First-principles data

1. In₄Te (P4̄2₁c): PBEsol unit cell volume (Z = 2) 273.0 Å³, volume per atom 27.30 Å³
2. AgCuGa2Te2Se2 (C2): PBEsol unit cell volume 407.7 Å³, number of formula units Z 2